[r²SCAN+SOC] W3Mo5 (Fmmm): cell volume = 504.0 Å³, number of formula units Z = 4
[r2SCAN] Zn2SnSe4 (I-42m): cell volume = 361.6 Å³, number of formula units Z = 2